Simulation summary

fluorite-type SnO2 (Fm-3m) by TPSS → cell volume 132.3 Å³, number of formula units Z 4